First-principles data

At the DFT (r2SCAN) level, tetragonal Au5SrZn (space group I-4m2) shows a cell volume V (Z = 2) of 274.9 Å³. At the SevenNet-l3i5+D3(BJ) (machine-learned potential) level, triclinic GeHfN4O2Si2 (space group P1) shows a volume of the conventional unit cell of 135.1 Å³, a number of atoms in the cell of 10 and a volume per atom of 13.51 Å³. At the MEAM (force field) level, L10 CoPt shows a volume of the unit cell of 27.00 Å³ and a number of formula units Z of 1. At the r²SCAN+rVV10 level, tetragonal ClCsEuI2 (space group P4/mbm) shows a volume of the conventional unit cell (Z = 2) of 445.9 Å³ and a volume per atom of 44.59 Å³. According to r²SCAN+rVV10, monoclinic Br2NbO (space group C2) has a unit cell volume of 365.4 Å³ and a number of formula units Z of 4. At the DFT-PBE level, tetragonal Nb5P4Pd4 (space group I4/m) shows a unit cell volume of 395.5 Å³ and a number of formula units Z of 2. At the EAM (force field) level, CoAu2Ni2 (space group I4mm) shows a volume of the conventional unit cell of 134.3 Å³, a number of formula units Z of 2 and a volume per atom of 13.43 Å³. According to PET-MAD-S 1.6 (machine-learned potential), orthorhombic GeSi5 (space group Amm2) has a volume of the unit cell (Z = 4) of 494.0 Å³. According to DFT (r2SCAN), Mn3Ni2Sb2 (space group P-4m2) has a unit-cell volume (7 atoms) of 111.4 Å³. According to PET-MAD-S 1.6+D3(BJ) (machine-learned potential), monoclinic At6F3LaSc2 (space group Cm) has a unit-cell volume of 676.8 Å³ and a number of formula units Z of 2. At the DFT (r2SCAN) level, trigonal Al3As2P (space group P3m1) shows a unit-cell volume (6 atoms) of 132.5 Å³ and a volume per atom of 22.08 Å³. At the DFT-PBEsol level, CrF3 (space group R-3c) shows a cell volume V (hexagonal axes, 24 atoms) of 282.5 Å³ and a volume per atom of 11.77 Å³. According to PET-MAD-S 1.6 (machine-learned potential), rhombohedral Ca2Rh3Zn (space group R-3m) has a cell volume V (hexagonal axes, 18 atoms) of 317.5 Å³. At the DFT (r2SCAN) level, monoclinic Pd8Pt2Sb (space group C2/m) shows a cell volume of 337.9 Å³ and a number of atoms in the cell of 22. According to rev-vdW-DF2, SO2 (space group P1) has a volume of the conventional unit cell of 106.7 Å³ and a number of formula units Z of 2. According to r²SCAN+U+rVV10, rhombohedral Cl4MnTl (space group R-3) has a unit cell volume (hexagonal axes, Z = 9) of 1418 Å³. According to DFT-PBEsol, tetragonal ordered Sn0.5Si0.5C (space group P-4m2) has a cell volume of 51.53 Å³ and a number of atoms in the cell of 4. At the DFT-PBEsol level, ScBPAs (space group R3m) shows a unit-cell volume (hexagonal axes) of 222.3 Å³ and a number of formula units Z of 3. According to Stillinger-Weber (force field), orthorhombic Cd2SeTe2Zn (space group Imm2) has a unit-cell volume of 359.1 Å³ and a number of atoms in the cell of 12. At the DFT (r2SCAN) level, orthorhombic Cu2GeO5Pd (space group Pmma) shows a volume of the conventional unit cell (Z = 2) of 231.1 Å³. At the DFT (r2SCAN) level, rhombohedral N3TaV2 (space group R32) shows a cell volume V (hexagonal axes, Z = 3) of 168.0 Å³. At the DFT (r2SCAN) level, orthorhombic CuPdZn2 (space group Pmmn) shows a unit cell volume of 106.2 Å³ and a number of atoms in the cell of 8. At the PET-OMATPES (a learned potential that was trained on r²SCAN), at its own relaxed structure and not DFT's level, monoclinic Ga2O3 shows a volume of the unit cell (Z = 4) of 211.4 Å³. According to DFT (r2SCAN), rhombohedral Au3Bi2CsNa2 (space group R-3m) has a unit cell volume (hexagonal axes, Z = 3) of 739.3 Å³ and a volume per atom of 30.80 Å³. According to DFT-PBEsol, orthorhombic AlInN4Sc2 (space group Pmm2) has a unit cell volume of 87.34 Å³ and a number of formula units Z of 1. According to DFT (LDA), monoclinic GeSe2Sn (space group Pm) has a unit cell volume of 96.60 Å³ and a number of formula units Z of 1. According to SevenNet-0 (machine-learned potential), rhombohedral Mg3O8V2 (space group R-3m) has a volume of the unit cell (hexagonal axes, 39 atoms) of 446.4 Å³ and a volume per atom of 11.45 Å³. At the PET-MAD-S 1.6 (machine-learned potential) level, YZrZn2 (space group P4/mmm) shows a unit cell volume of 81.54 Å³, a number of atoms in the cell of 4 and a volume per atom of 20.39 Å³. At the DFT-PBEsol level, rhombohedral IrRuSi4 (space group R-3m) shows a cell volume V (hexagonal axes) of 269.2 Å³ and a number of atoms in the cell of 18. According to r²SCAN+D4, rhombohedral AsTe2Zr2 (space group R-3m) has a cell volume V (hexagonal axes, 15 atoms) of 397.5 Å³. At the DFT-PBEsol level, rhombohedral C2FeLiO6 (space group R-3) (remark: not the ground state) shows a cell volume (hexagonal axes) of 277.3 Å³ and a number of formula units Z of 3. According to DFT (r2SCAN), cubic Al31Au (space group Pm-3m) has a conventional cell volume of 513.6 Å³ and a number of atoms in the cell of 32.